Simulation summary

* Pd<sub>2</sub>Zr<sub>2</sub>RbAs<sub>3</sub> [P-3m1, trigonal]: r2SCAN total magnetic moment 0.00 μB/formula unit
* CoAg<sub>4</sub> [I4/m, tetragonal]: PBEsol (remark: another spin order may be lower) total spin moment per formula unit 1.64 μB
* cubic FeS<sub>2</sub>: HSE06 total magnetic moment 0.00 μB per formula unit
* BaZnPtTe3 [Pmc21]: r2SCAN magnetic moment 0.00 μB per formula unit
* SnBeCuNaS<sub>4</sub> [I-4, tetragonal]: r²SCANh net moment 0.00 μB/formula unit
* MgRh3Te6 [P-31m]: r2SCAN total magnetic moment 0.00 μB per formula unit
* CoCuGd<sub>4</sub>O<sub>8</sub> [Cmmm, orthorhombic]: PBE+U (remark: another spin order may be lower) total magnetic moment per formula unit 30.00 μB
* Zn<sub>3</sub>MgO<sub>4</sub> [Pmc2<sub>1</sub>, orthorhombic]: r2SCAN total spin moment 0.00 μB/formula unit
* CuAg<sub>2</sub>NiO<sub>4</sub> [P2/m, monoclinic]: r2SCAN (remark: doubtful) total spin moment 2.63 μB per formula unit
* Sn<sub>2</sub>PbBrF<sub>5</sub> [Cm, monoclinic]: r²SCAN+rVV10 magnetic moment 0.00 μB per formula unit
* Ag<sub>2</sub>LiPS<sub>4</sub> [I222, orthorhombic]: r²SCAN+rVV10 total magnetic moment per formula unit 0.00 μB
* CuLa<sub>3</sub>O<sub>5</sub> [P-1, triclinic]: r2SCAN total magnetic moment per formula unit 0.00 μB
* Tm3B2N4 [Immm]: r2SCAN (remark: 4f moments left out) magnetic moment 0.00 μB per formula unit
* rhombohedral Sb<sub>2</sub>Te<sub>3</sub> [R-3m, rhombohedral]: rev-vdW-DF2 net magnetic moment per f.u. 0.00 μB
* Al<sub>4</sub>Mg<sub>3</sub>Ba<sub>4</sub>O<sub>12</sub> [I4/mmm, tetragonal]: r2SCAN total magnetic moment per formula unit 0.00 μB
* Sr4LaMg5 [P4/mmm]: r2SCAN net moment per formula unit 0.3 μB
* MnBe2C2 [No. 164]: r²SCAN+rVV10 magnetic moment 0.00 μB/formula unit
* CdMg<sub>4</sub>Te<sub>5</sub> [R3m, rhombohedral]: r2SCAN total spin moment 0.00 μB/formula unit
* AgCr<sub>3</sub>O<sub>8</sub> [C2/m, monoclinic]: PBEsol (remark: other calculations of this phase find no net moment) net magnetic moment 3.00 μB/formula unit
* Mg3WO6 [P21/c]: HSE06 total spin moment per formula unit 0.00 μB
* HfGeS<sub>3</sub> [Pnma, orthorhombic]: vdW-DF-cx net moment per formula unit 0.00 μB
* CaMg3O4 [P63/mmc]: r2SCAN magnetic moment per formula unit 0.00 μB
* BiAgCs<sub>2</sub> [Cmcm, orthorhombic]: HSEsol net moment per formula unit 0.00 μB
* VCsO<sub>2</sub>F<sub>2</sub> [Pnma, orthorhombic]: PBE+U magnetic moment 0.00 μB/formula unit
* Heusler InZrPd<sub>2</sub>: r2SCAN magnetic moment 0.00 μB/formula unit
* Cu<sub>3</sub>PSe<sub>3</sub>S [Cm, monoclinic]: HSE06 net magnetic moment 0.00 μB/formula unit
* Co5Al2Te3 [P-3m1]: r²SCAN+rVV10 (remark: the magnetic order is undecided) magnetic moment 0.00 μB/formula unit
* gillespite (FeBaSi<sub>4</sub>O<sub>10</sub>): revPBE magnetic moment per formula unit 4.0 μB
* VHf<sub>2</sub>Se<sub>3</sub>Te<sub>3</sub> [P3m1, trigonal]: rev-vdW-DF2 (remark: another spin order may be lower) magnetic moment 1.17 μB/formula unit
* BeZnS<sub>2</sub> [Pmn2<sub>1</sub>, orthorhombic]: r2SCAN total magnetic moment per formula unit 0.00 μB
* trigonal Bi<sub>2</sub>MnSe<sub>4</sub>: LDA (remark: other calculations of this phase find no net moment) total magnetic moment 5.00 μB/formula unit
* Ag<sub>2</sub>MgLa<sub>2</sub> [P4/mbm, tetragonal]: r2SCAN magnetic moment 0.00 μB/formula unit